| Formula | Space group | Method | Result |
|---|---|---|---|
| LiC2O2 | C2/m | r²SCAN | unit cell volume 219.4 Å³; number of atoms in the cell 20 |
| YTeCl | No. 186 | r²SCAN | volume of the conventional unit cell (6 atoms) 196.4 Å³ |